Calculated properties

GaTeCl (space group Pnnm), interstitial Cl by r²SCAN+rVV10 with HSE06 band edges → charge-state transition level (-1/+1) referenced to the VBM 1.18 eV, charge-state transition level (-1/+1) under the CBM 1.85 eV
Sc2CF2 (space group P-3m1), interstitial Sc by HSE06 → charge-state transition level (+2/+3) referenced to the VBM 1.18 eV, charge-state transition level (+2/+3) under the CBM 0.67 eV